compound	symmetry	functional	result
Ac(HF)(BF4)2F	P21/m	DFT (r2SCAN)	single-crystal elastic constant C44 20.0 GPa; single-crystal elastic constant C55 27.5 GPa; single-crystal elastic constant C66 13.0 GPa; single-crystal elastic constant C15 -2.7 GPa; single-crystal elastic constant C25 6.0 GPa; single-crystal elastic constant C35 0.2 GPa
tetragonal Ca2Rh4GeSb3	P-4m2	DFT (r2SCAN)	single-crystal elastic constant C11 145 GPa; single-crystal elastic constant C12 83.4 GPa; single-crystal elastic constant C13 99.5 GPa; single-crystal elastic constant C33 174 GPa; single-crystal elastic constant C44 38.1 GPa; single-crystal elastic constant C66 35.6 GPa
orthorhombic RbBi(SCN)4	P2_12_12	DFT (r2SCAN)	single-crystal elastic constant C11 17.7 GPa; single-crystal elastic constant C12 10.5 GPa; single-crystal elastic constant C13 5.7 GPa; single-crystal elastic constant C22 41.2 GPa; single-crystal elastic constant C23 0.4 GPa; single-crystal elastic constant C33 21.9 GPa
monoclinic strontium thiocyanate	C2/c	DFT (r2SCAN)	single-crystal elastic constant C44 18.4 GPa; single-crystal elastic constant C55 12.8 GPa; single-crystal elastic constant C66 24.2 GPa; single-crystal elastic constant C15 -7.9 GPa; single-crystal elastic constant C25 -6.6 GPa; single-crystal elastic constant C35 -6.4 GPa
indium β-alumina (InAl11O17)	-	DFT (r2SCAN)	single-crystal elastic constant C11 344 GPa; single-crystal elastic constant C12 132 GPa; single-crystal elastic constant C13 73.9 GPa; single-crystal elastic constant C33 298 GPa; single-crystal elastic constant C44 54.5 GPa
rhombohedral SrPd(SO4)2	R-3	DFT (r2SCAN)	single-crystal elastic constant C11 124 GPa; single-crystal elastic constant C12 51.8 GPa; single-crystal elastic constant C13 47.4 GPa; single-crystal elastic constant C33 79.9 GPa; single-crystal elastic constant C44 45.9 GPa; single-crystal elastic constant C14 12.3 GPa
tetragonal sodium tetrasulfide	I-42d	DFT (r2SCAN)	single-crystal elastic constant C11 37.6 GPa; single-crystal elastic constant C12 17.0 GPa; single-crystal elastic constant C13 15.6 GPa; single-crystal elastic constant C33 33.4 GPa; single-crystal elastic constant C44 9.0 GPa; single-crystal elastic constant C66 10.3 GPa
monoclinic Zn2Mn(PO4)2	P2_1/c	r2SCAN+U	single-crystal elastic constant C44 45.6 GPa; single-crystal elastic constant C55 27.1 GPa; single-crystal elastic constant C66 28.5 GPa; single-crystal elastic constant C15 -4.7 GPa; single-crystal elastic constant C25 -6.4 GPa; single-crystal elastic constant C35 -10.6 GPa
monoclinic PtCu2Au8	C2/m	DFT (r2SCAN)	single-crystal elastic constant C11 205 GPa; single-crystal elastic constant C12 153 GPa; single-crystal elastic constant C13 129 GPa; single-crystal elastic constant C22 190 GPa; single-crystal elastic constant C23 152 GPa; single-crystal elastic constant C33 216 GPa
NbNiAuAl	P4mm	DFT (r2SCAN)	single-crystal elastic constant C11 215 GPa; single-crystal elastic constant C12 161 GPa; single-crystal elastic constant C13 156 GPa; single-crystal elastic constant C33 230 GPa; single-crystal elastic constant C44 101 GPa; single-crystal elastic constant C66 69.5 GPa
cubic V7Ru	Im-3m	DFT (r2SCAN)	single-crystal elastic constant C11 321 GPa; single-crystal elastic constant C12 161 GPa
monoclinic AgVP2O7	P2_1/c	r2SCAN+U	single-crystal elastic constant C46 -10.0 GPa
triclinic Ge3Si13	P1	DFT (r2SCAN)	single-crystal elastic constant C44 66.5 GPa; single-crystal elastic constant C55 61.6 GPa; single-crystal elastic constant C66 69.3 GPa; single-crystal elastic constant C14 -2.8 GPa; single-crystal elastic constant C15 -12.7 GPa; single-crystal elastic constant C16 -4.1 GPa
SrSiO3	P-1	DFT (r2SCAN)	single-crystal elastic constant C11 130 GPa; single-crystal elastic constant C12 42.6 GPa; single-crystal elastic constant C13 42.4 GPa; single-crystal elastic constant C22 148 GPa; single-crystal elastic constant C23 36.8 GPa; single-crystal elastic constant C33 160 GPa
BaAg8S5	P21/m	DFT (r2SCAN)	single-crystal elastic constant C46 0.5 GPa
triclinic C16H12MnN2O4	P-1	r2SCAN+rVV10	single-crystal elastic constant C11 42.4 GPa; single-crystal elastic constant C12 18.5 GPa; single-crystal elastic constant C13 27.4 GPa; single-crystal elastic constant C22 28.7 GPa; single-crystal elastic constant C23 27.0 GPa; single-crystal elastic constant C33 115 GPa
Ca2LaInTe4	P2/m	r2SCAN+rVV10	single-crystal elastic constant C46 13.8 GPa
orthorhombic Cu2AsS3	Cmc2_1	DFT (r2SCAN)	single-crystal elastic constant C11 107 GPa; single-crystal elastic constant C12 49.2 GPa; single-crystal elastic constant C13 37.2 GPa; single-crystal elastic constant C22 75.7 GPa; single-crystal elastic constant C23 40.9 GPa; single-crystal elastic constant C33 123 GPa
monoclinic Y5SiSe5	C2/m	r2SCAN+rVV10	single-crystal elastic constant C11 126 GPa; single-crystal elastic constant C12 22.2 GPa; single-crystal elastic constant C13 38.3 GPa; single-crystal elastic constant C22 180 GPa; single-crystal elastic constant C23 22.4 GPa; single-crystal elastic constant C33 135 GPa
AuAsTe	P-1	r2SCAN+rVV10	single-crystal elastic constant C11 119 GPa; single-crystal elastic constant C12 15.1 GPa; single-crystal elastic constant C13 47.0 GPa; single-crystal elastic constant C22 63.0 GPa; single-crystal elastic constant C23 12.7 GPa; single-crystal elastic constant C33 75.2 GPa
rhombohedral AlSiTe	R-3m	r2SCAN+rVV10	single-crystal elastic constant C11 104 GPa; single-crystal elastic constant C12 26.9 GPa; single-crystal elastic constant C13 10.7 GPa; single-crystal elastic constant C33 40.5 GPa; single-crystal elastic constant C44 12.1 GPa; single-crystal elastic constant C14 -1.3 GPa
monoclinic Sr3B6O11F2	P2_1	DFT (r2SCAN)	single-crystal elastic constant C44 72.6 GPa; single-crystal elastic constant C55 63.3 GPa; single-crystal elastic constant C66 48.8 GPa; single-crystal elastic constant C15 25.5 GPa; single-crystal elastic constant C25 10.9 GPa; single-crystal elastic constant C35 8.3 GPa
monoclinic PtSeS	C2/m	r2SCAN+rVV10	single-crystal elastic constant C44 52.4 GPa; single-crystal elastic constant C55 13.0 GPa; single-crystal elastic constant C66 8.2 GPa; single-crystal elastic constant C15 -0.8 GPa; single-crystal elastic constant C25 -4.7 GPa; single-crystal elastic constant C35 -20.2 GPa
Zn2Co3O8	P-1	r2SCAN+U	single-crystal elastic constant C44 83.7 GPa; single-crystal elastic constant C55 79.3 GPa; single-crystal elastic constant C66 43.1 GPa; single-crystal elastic constant C14 -3.0 GPa; single-crystal elastic constant C15 -22.5 GPa; single-crystal elastic constant C16 19.1 GPa
cubic Co3Sn7	Im-3m	DFT (r2SCAN)	single-crystal elastic constant C11 191 GPa; single-crystal elastic constant C12 60.1 GPa; single-crystal elastic constant C44 38.3 GPa
monoclinic LaCdB5O10	P2_1/c	DFT (r2SCAN)	single-crystal elastic constant C44 84.2 GPa; single-crystal elastic constant C55 71.4 GPa; single-crystal elastic constant C66 77.9 GPa; single-crystal elastic constant C15 39.3 GPa; single-crystal elastic constant C25 6.3 GPa; single-crystal elastic constant C35 5.5 GPa
monoclinic Pd2Ag2Ga7	C2/m	DFT (r2SCAN)	single-crystal elastic constant C11 164 GPa; single-crystal elastic constant C12 79.4 GPa; single-crystal elastic constant C13 66.2 GPa; single-crystal elastic constant C22 140 GPa; single-crystal elastic constant C23 82.2 GPa; single-crystal elastic constant C33 117 GPa
monoclinic Ca3AsP	P2_1/c	r2SCAN+rVV10	single-crystal elastic constant C11 109 GPa; single-crystal elastic constant C12 31.8 GPa; single-crystal elastic constant C13 27.5 GPa; single-crystal elastic constant C22 79.1 GPa; single-crystal elastic constant C23 18.6 GPa; single-crystal elastic constant C33 74.2 GPa
MnCoSn4	I4/m	DFT (r2SCAN)	single-crystal elastic constant C11 155 GPa; single-crystal elastic constant C12 25.7 GPa; single-crystal elastic constant C13 41.6 GPa; single-crystal elastic constant C33 142 GPa; single-crystal elastic constant C44 25.0 GPa; single-crystal elastic constant C66 55.1 GPa
orthorhombic ScTi2Pt2In3	Amm2	DFT (r2SCAN)	single-crystal elastic constant C44 57.2 GPa; single-crystal elastic constant C55 64.2 GPa; single-crystal elastic constant C66 65.2 GPa
rhombohedral Ba3Pt2O9	R-3c	DFT (r2SCAN)	single-crystal elastic constant C11 156 GPa; single-crystal elastic constant C12 64.9 GPa; single-crystal elastic constant C13 49.1 GPa; single-crystal elastic constant C33 133 GPa; single-crystal elastic constant C44 25.8 GPa; single-crystal elastic constant C14 -0.8 GPa
triclinic C15H16N2	P-1	r2SCAN+rVV10	single-crystal elastic constant C24 -1.4 GPa; single-crystal elastic constant C25 0.7 GPa; single-crystal elastic constant C26 -0.3 GPa; single-crystal elastic constant C34 3.0 GPa; single-crystal elastic constant C35 -3.8 GPa; single-crystal elastic constant C36 -0.9 GPa